According to GAM, Ba2Mg2P2O (space group I4/mmm) has a cell volume V of 326.0 Å³ and a number of atoms in the cell of 14.
At the PBEsol level, tetragonal La2MnO4 (space group I4/mmm) shows a unit cell volume of 196.5 Å³ and a number of atoms in the cell of 14.
At the r2SCAN level, tetragonal HfCuSi2 (space group P4/nmm) shows a unit cell volume (Z = 2) of 120.6 Å³.
At the HSE06 level, Na6Ni3Si46 (space group Pm-3) shows a volume of the conventional unit cell (55 atoms) of 1065 Å³.
At the r2SCAN level, cubic CaSiO3 perovskite shows a volume of the conventional unit cell of 45.53 Å³ and a number of atoms in the cell of 5.
At the r2SCAN level, beta-W shows a unit cell volume of 129.1 Å³, a number of atoms in the cell of 8 and a volume per atom of 16.14 Å³.
According to LDA, orthorhombic GeS2 (space group Pnnm) has a cell volume (6 atoms) of 118.1 Å³.
According to r2SCAN, rhombohedral Pd6Te (space group R-3m) has a cell volume V (hexagonal axes) of 335.0 Å³ and a number of formula units Z of 3.
At the r2SCAN level, monoclinic KCm2F8 (space group C2/m) shows a volume of the conventional unit cell (22 atoms) of 328.0 Å³.
According to r2SCAN+D3(BJ), orthorhombic ScAt3 (space group Cmcm) has a conventional cell volume (16 atoms) of 649.8 Å³.
According to r2SCAN, rhombohedral W8Os2C7 (space group R-3m) has a unit cell volume (hexagonal axes) of 570.7 Å³, a number of atoms in the cell of 51 and a volume per atom of 11.19 Å³.
At the r2SCAN level, monoclinic SrCaYBiO6 (space group P21) shows a cell volume V of 286.6 Å³ and a number of formula units Z of 2.
According to PBE, monoclinic SnGeSTe (space group Cm) has a unit-cell volume of 216.0 Å³ and a number of formula units Z of 2.
According to r2SCAN, rhombohedral AuGaSn2 (space group R3m) has a unit cell volume (hexagonal axes, 12 atoms) of 286.9 Å³.
At the r2SCAN level, kesterite-type Cu2ZnGeTe4 shows a cell volume of 435.0 Å³ and a number of formula units Z of 2.
According to r2SCAN+rVV10, monoclinic Ag3AlP2 (space group Pm) has a cell volume V (78 atoms) of 1441 Å³.
At the r2SCAN level, MnNiAl2 (space group P4/mmm) shows a conventional cell volume (4 atoms) of 50.76 Å³.
At the PBE level, Ta3N5 (space group Imm2) shows a unit cell volume of 183.7 Å³, a number of formula units Z of 2 and a volume per atom of 11.48 Å³.
According to PBEsol, rock-salt TlCl has a unit cell volume of 253.3 Å³, a number of atoms in the cell of 8 and a volume per atom of 31.66 Å³.
At the r2SCAN+rVV10 level, Cs2KLuAs2 (space group Ibam) shows a unit cell volume (24 atoms) of 890.2 Å³.
According to r2SCAN, tetragonal NaPd2H2 (space group I4/mmm) has a unit cell volume of 109.2 Å³ and a number of atoms in the cell of 10.
At the HSE06 level, trigonal Pd2AuAgSn4 (space group P-3m1) shows a unit cell volume of 171.2 Å³ and a number of formula units Z of 1.
At the AM05 level, cubic NiV2 (space group Fm-3m) shows a volume of the conventional unit cell (Z = 4) of 167.1 Å³ and a volume per atom of 13.92 Å³.
At the vdW-DF3-opt2 level, rhombohedral Nb2B (space group R-3m) shows a unit-cell volume (hexagonal axes) of 254.1 Å³, a number of formula units Z of 6 and a volume per atom of 14.12 Å³.